Simulation summary

Q: What does PBE give for Sc4Co4Ge5Si2 (I4/mmm)?
A: The cell volume V (60 atoms) is 896.4 Å³.